Calculated properties

Au₂BaCaZn₂ (space group #164) / r2SCAN meta-GGA / electric field gradient V_zz at Ba -9.36 ×10²¹ V/m² / electric field gradient asymmetry η at the barium nucleus 0.00 / Ba NQCC (absolute value) 53.4 MHz / highest zero-field quadrupole resonance frequency of the Ba nuclei 26.7 MHz / electric field gradient V_zz at Zn 6.89 ×10²¹ V/m² / electric field gradient asymmetry η at the zinc nucleus 0.00
Bi₂OS₂ (space group #129) / r2SCAN meta-GGA / K_0 65 GPa
AgZn2AlSe4 (space group I-42m), (100) surface, 8.6 Å film / HSE06 hybrid DFT / specific surface energy 0.58 J/m²
CaInMgSn (space group #47) / r2SCAN meta-GGA / N(E_F) with SOC 0.33 per eV per atom
melt-quenched amorphous Si₃₆.₃₆N₁₈.₁₈O₄₅.₄₅ (at.%), F_N center / HSE06 hybrid DFT (remark: this method missed its lab check in oxides; a learned potential made the glass; HSE06 spreads holes too much in silica; only 2 of 6 sites gave a value) / 1σ site-to-site variation in the vertical trap level above E_V, charge state change +1 to +2 0.64 eV / 1σ site-to-site variation in the vertical trap level above E_V, charge state change +1 to 0 0.38 eV
AsCl₂F (space group #8), at 4 GPa / PBEsol+D3(BJ) / directional harmonic mean hole mass ⟨1/m_h*⟩⁻¹ 1.126 m_0
matlockite-type ClFSr / BLYP / theoretical energy gap 5.80 eV
Y3NiAlS7 (space group P63) / r2SCAN and HSE06 / frequency ω of the strongest infrared-active mode 217 1/cm / maximum IR mode intensity 1285 km/mol / total IR intensity 5971 km/mol / max. polar LO freq. 503 1/cm
Fe₃Pd₃Pt₂ (space group #65) / r2SCAN meta-GGA / atomic volume 14.2 Å³ per atom
AsSn₄Te₇ (space group #164) / r2SCAN+rVV10 / Sn 5s orbital occupancy per atom 1.7 / normalized first moment of the occupied Sn 5s projected density of states about E_F -6.73 eV / Sn 5p orbital occupancy per atom 2.2 / normalized first moment of the occupied Sn 5p projected density of states about E_F -4.06 eV / As 4s orbital occupancy per atom 1.9 / normalized first moment of the occupied As 4s projected density of states about E_F -10.66 eV
LiS₄ScZr (space group #74) / r2SCAN meta-GGA / closest Li–S contact distance 2.42 Å / closest Zr–S contact distance 2.56 Å / closest Sc–S contact distance 2.58 Å
BeCl₄Li₂ (space group #62) / r2SCAN meta-GGA / electric field gradient V_zz at Be -0.071 ×10²¹ V/m² / electric field gradient asymmetry η at the beryllium nucleus 0.46 / Be NQCC (absolute value) 0.091 MHz / highest zero-field quadrupole resonance frequency of the Be nuclei 0.047 MHz